Simulation summary

Tl₂Cu₂SnSe₄ (thallium copper tin selenide) [Ibam] by r2SCAN+rVV10 → shear modulus μ 12 GPa, Young modulus 33 GPa
GdHTe [P6₃/mmc] by r²SCAN → shear modulus μ 53.4 GPa, Young modulus 128 GPa